DFT results

NbPdGe (space group No. 62) by DFT-r2SCAN → unit cell volume 190.3 Å³, number of atoms in the cell 12